DFT results

spinel nickel orthogermanate
functional: HSE06
remark: without scattering by spins
κL along a at 300 K (HSE06, BTE): 34.67 W/m-K
HSE06-BTE κl ∥ b at 300 K: 34.67 W/m-K
κL,c (300 K, BTE, HSE06): 34.67 W/m-K
isotropic average of κl at 300 K in the absence of isotopic disorder (HSE06 Boltzmann transport calculation): 35.74 W/m-K
maximum directional lattice thermal conductivity κ_lat at T = 300 K with the HSE06 hybrid functional: 34.67 W/m-K

L21 Ru2TiSn, H_i, defect formation energy minimized over growth conditions
functional: r2SCAN with HSE06 band edges
charge-state +1 formation energy (EF at the VB maximum): 1.73 eV
charge-state 0 formation energy (EF at the VB maximum): 2.31 eV